## orthorhombic La2FeNiGe4 [Amm2, No. 38]
r²SCAN results
hull distance: 34 meV atom⁻¹
cohesive energy Ec: 4.76 eV per atom
total DOS at the Fermi energy: 0.39 per eV per atom
bare Sommerfeld coefficient: 7.28 mJ/(mol K²)
density: 7.15 g/cc